First-principles data

At the DFT (r2SCAN) level, Zr11Pt4Zn9 (space group Cmmm) shows a convex hull distance ΔE_hull of 56 meV/atom, an E_coh of 4.68 eV atom⁻¹, a Fermi-level density of states of 0.52 per eV per atom, an unenhanced Sommerfeld coefficient γ of 29.5 mJ/(mol K²), a density of 8.82 g/cm3 and a formation energy with SOC of -0.574 eV atom⁻¹.
At the DFT (r2SCAN) level, Au2InSn2 (space group P21/m) shows a convex hull distance ΔE_hull of 65 meV/atom, an E_coh of 3.27 eV atom⁻¹, a Fermi-level density of states of 0.41 per eV per atom, an unenhanced Sommerfeld coefficient γ of 4.85 mJ/(mol K²), a density of 10.49 g/cm3 and a formation energy with SOC of -0.120 eV atom⁻¹.
At the DFT (r2SCAN) level, Ba2Ca3Al5Si5 (space group P-6m2) shows a convex hull distance ΔE_hull of 0.0 meV/atom, an E_coh of 3.90 eV atom⁻¹, a Fermi-level density of states of 0.39 per eV per atom, an unenhanced Sommerfeld coefficient γ of 13.8 mJ/(mol K²) and a density of 3.05 g/cm3.
According to DFT (r2SCAN), Y3PdZn3Ge2 (space group P-62m) has a convex hull distance ΔE_hull of 0.0 meV/atom, an E_coh of 3.99 eV atom⁻¹, a Fermi-level density of states of 0.36 per eV per atom, an unenhanced Sommerfeld coefficient γ of 7.65 mJ/(mol K²) and a density of 6.74 g/cm3.
According to DFT (r2SCAN), BaMg (space group Imma) has a convex hull distance ΔE_hull of 46 meV/atom, an E_coh of 1.90 eV atom⁻¹, a Fermi-level density of states of 1.04 per eV per atom, an unenhanced Sommerfeld coefficient γ of 4.90 mJ/(mol K²) and a density of 3.27 g/cm3.
At the DFT (r2SCAN) level, Sc4GaAlN2 (space group P-6m2) shows a convex hull distance ΔE_hull of 118 meV/atom, an E_coh of 5.31 eV atom⁻¹, a Fermi-level density of states of 0.53 per eV per atom, an unenhanced Sommerfeld coefficient γ of 10.00 mJ/(mol K²) and a density of 3.97 g/cm3.
At the DFT (r2SCAN) level, V2P (space group P-62m) shows a convex hull distance ΔE_hull of 25 meV/atom, an E_coh of 5.09 eV atom⁻¹, a Fermi-level density of states of 0.35 per eV per atom, an unenhanced Sommerfeld coefficient γ of 2.46 mJ/(mol K²) and a density of 5.90 g/cm3.
According to DFT (r2SCAN), Sr8Au3In4N5 (space group Immm) has a convex hull distance ΔE_hull of 69 meV/atom, an E_coh of 3.55 eV atom⁻¹, a Fermi-level density of states of 0.15 per eV per atom, an unenhanced Sommerfeld coefficient γ of 7.2 mJ/(mol K²), a density of 6.37 g/cm3 and a formation energy with SOC of -0.644 eV atom⁻¹.